Simulation summary

r2SCAN+U run on sodium nickel iron oxide Na2NiFeO4 in #7 finished: formation energy with respect to competing phases = 16 meV atom⁻¹